{"formula": "TlSc(SO₄)₂", "sg": "C2/m, No. 12", "xc": "r2SCAN shifted to the HSE06 gap", "refractive index in the long-wavelength limit": 1.66, "high-frequency relative permittivity": 2.77, "n at 589 nm": 1.68, "birefringence in the long-wavelength limit": 0.017, "birefringence Δn at 589 nm": 0.018, "Abbe no.": 50}
{"formula": "SrPdZn11", "sg": "C2/m", "xc": "r2SCAN", "Bader volume averaged over Sr sites [Å^3]": 17.9, "Bader volume averaged over Pd sites [Å^3]": 19.0, "Bader volume averaged over Zn sites [Å^3]": 15.5}
{"formula": "KBrF", "sg": "I4/mmm, No. 139", "xc": "r2SCAN", "r2SCAN band gap without spin-orbit coupling [eV]": 2.22}
{"formula": "BaCa₃(CO₃)₄", "sg": "R32, No. 155", "xc": "HSE06", "high-frequency relative permittivity": 2.53, "optical index n": 1.59, "optical anisotropy Δn": 0.154, "sub-gap reflectivity R": 0.052, "αe [Å³ per formula unit]": 21.7}
{"formula": "PdTi6S12", "sg": "C2/m", "xc": "r2SCAN", "volume-specific absorption cross-section σ_abs/V of a small sphere in H₂O (400–700 nm) [μm²/μm³]": 16, "volume-specific absorption cross-section σ_abs/V of a small sphere in H₂O (700–1350 nm) [μm²/μm³]": 6.1}
{"formula": "Mg2Pt3Al", "sg": "Cmmm", "xc": "r2SCAN", "volume-specific absorption cross-section σ_abs/V of a small sphere in H₂O (400–700 nm) [μm²/μm³]": 18, "volume-specific absorption cross-section σ_abs/V of a small sphere in H₂O (700–1350 nm) [μm²/μm³]": 5.2}
{"formula": "Ba₂WO₃F₄", "sg": "Cc, No. 9", "case": "Oᵢ defect", "xc": "r2SCAN with HSE06 band edges", "spectral width of the emission at T = 300 K (e⁻ capture, initial q = +1) [eV]": 0.87}
{"formula": "cadmium selenochromite spinel", "xc": "PBE0", "low-frequency dielectric constant": 11.0, "experimental value": "static permittivity = 10.27 (spinel, 79 K)"}
{"formula": "Cu₂NbAl", "sg": "P4/mmm, No. 123", "xc": "r2SCAN", "incompressibility [GPa]": 160}
{"formula": "BiGaO₃(010) on a rhombohedral Ga₂O₃(011̄2) substrate, coincidence cell 2", "xc": "r2SCAN+rVV10 with HSE06 band edges", "valence band offset (BiGaO₃ relative to Ga₂O₃) [eV]": 1.16, "conduction band offset (BiGaO₃ relative to Ga₂O₃) [eV]": -0.534}
{"formula": "CaFeCoGe₂", "sg": "I4̄m2, No. 119", "xc": "r2SCAN", "elastic shear modulus [GPa]": 57.4, "Young's modulus E [GPa]": 140, "Poisson's ratio (μ)": 0.22, "density [g/cm^3]": 5.94, "bulk modulus −V(∂P/∂V) [GPa]": 84.0, "elastic anisotropy (universal index)": 0.09}
{"formula": "FeSi-type RuSi", "sg": "P213", "xc": "SOGGA11", "cell volume per atom [Å^3/atom]": 13.5}
{"formula": "Ba₂NiTeO₆(101̄4) surface", "sg": "R3̄m, No. 166", "case": "outermost layer half a plane of Ba, subsurface O, from the bulk band edges", "xc": "r2SCAN+U", "conduction band minimum below the vacuum level [eV]": 1.37}
{"formula": "PtBe₅", "sg": "F4̄3m, No. 216", "xc": "r2SCAN", "1D u_rms(Pt) at 298 K [angstrom]": 0.050, "1D u_rms(Be) at 298 K [angstrom]": 0.075}
{"formula": "La₃Ni₂Zn₇", "sg": "R3̄m, No. 166", "xc": "r2SCAN", "product of resistivity and electron mean free path along the least favourable axis [×10⁻¹⁶ Ω m²]": 25.7}
{"formula": "Ru2CuAl", "sg": "Fm-3m", "xc": "GAM", "remark": "without LO-TO splitting", "highest phonon wavenumber at q = 0 (without LO–TO splitting) [cm^-1]": 353}
{"formula": "zinc-blende aluminium antimonide", "case": "Mg_Al defect", "xc": "DD-RSH-CAM", "(0/−) CTL above the VBM [eV]": 0.06, "(0/−) CTL below the CBM [eV]": 1.75}
{"formula": "C₁₄H₃₄CuN₄O₁₈S₂", "sg": "P1̄, No. 2", "xc": "HSE06", "largest magnitude of the magnetisation integrated over one Cu-centred atomic sphere [μ_B]": 0.80}
{"formula": "Ba₃Ir₄Zn₂", "sg": "C2/m, No. 12", "xc": "r2SCAN", "product of resistivity and electron mean free path along the least favourable axis [×10⁻¹⁶ Ω m²]": 70.7, "degree of spin polarization of the current [%]": 21}
{"formula": "CuCmO₂", "sg": "R3̄m, No. 166", "xc": "r2SCAN shifted to the HSE06 gap", "refractive index at 589 nm (E ⊥ c)": 2.26, "refractive index n in the crystallographic c direction at λ = 589 nm": 2.11}
{"formula": "LaNi₂Al₁₀", "sg": "Cmcm, No. 63", "xc": "r2SCAN", "real part of the dielectric constant at a wavelength of 633 nm": -11, "optical dielectric constant (imaginary part, 633 nm)": 28}
{"formula": "HfZrNb2", "sg": "Cmm2", "xc": "r2SCAN", "Bader volume averaged over Hf sites [Å^3]": 21.7, "Bader volume averaged over Zr sites [Å^3]": 20.2, "Bader volume averaged over Nb sites [Å^3]": 19.7}
{"formula": "SnSeTe", "sg": "P3̄m1, No. 164", "xc": "rVV10", "mean density of states in a window of roughly ±0.2 eV centred on EF [states/eV per atom]": 0.640}
{"formula": "Nd2Zn6Ge3", "sg": "P-62m", "case": "(11-21) surface, ending in half a plane of Zn over 4 Zn", "xc": "r2SCAN", "work function φ [eV]": 4.01}
{"formula": "Ca₃Rh(CN)₃", "sg": "P6₃/m, No. 176", "xc": "r2SCAN with spin–orbit coupling", "remark": "The undoped crystal's own electrons and holes change the coefficient by 10 μV/K or more up to 10¹⁸ per cm³ at 600 K and up to 10¹⁹ at 900 K, and the second set's often at heavier doping and lower temperature too. Those values, of which some even have their sign reversed, hang on the gap, and on giving electrons and holes the same relaxation time. r2SCAN usually makes a gap too narrow. HSE06 gives these bands a gap of 1.29 eV", "intrinsic a-axis thermopower at 600 K [μV/K]": -477, "intrinsic a-axis thermopower at 900 K [μV/K]": -360, "thermopower S (undoped, c direction, 600 K) [μV/K]": -400, "thermopower S (undoped, c direction, 900 K) [μV/K]": -324}
{"formula": "Na₂La₂PaSe₆", "sg": "C2/m, No. 12", "xc": "r2SCAN+rVV10", "Pa-projected spin moment magnitude from a calculation with spin-orbit coupling [μ_B]": 0.87, "net spin magnetic moment including spin–orbit interaction [μB per formula unit]": 0.93}
{"formula": "CaCu5-type LaNi5", "sg": "P6/mmm", "xc": "r2SCAN+rVV10", "calculated band gap [eV]": 0.00, "experimental value": "band gap = 0 eV (Haucke compound, a metal, no gap)"}
{"formula": "Rb3Lu(PO4)2", "sg": "P-3m1", "xc": "r2SCAN", "average net Bader charge per Rb atom [e]": 0.88, "average net Bader charge per Lu atom [e]": 2.31, "average net Bader charge per P atom [e]": 3.86, "average net Bader charge per O atom [e]": -1.58}
{"formula": "MnFe2CuN", "sg": "P4/mmm", "xc": "LDA", "remark": "doubtful: it includes the strain energy of another functional's geometry", "E_form [eV per atom]": -0.09}
{"formula": "BaCu₂Se₂", "sg": "Fddd, No. 70", "xc": "r2SCAN", "electron effective mass mn* (density of states) [m0]": 0.19, "effective density of states in the conduction band at 300 K [cm⁻³]": 2.1e+18, "energy separation to the next conduction band [eV]": 0.26, "valence-band hole effective mass [m0]": 0.77, "mdh* [m0]": 1.5, "300 K effective density of valence-band states NV [cm⁻³]": 4.8e+19}
{"formula": "Be₃ZnTeS₃", "sg": "R3m, No. 160", "xc": "optPBE-vdW", "incompressibility [GPa]": 73}
{"formula": "Cu₂SnP", "sg": "Pmmn, No. 59", "xc": "r2SCAN", "interband part of Im ε(ω) at a photon energy of 3 eV": 9.6, "interband part of Im ε(ω) at a photon energy of 5 eV": 7.2}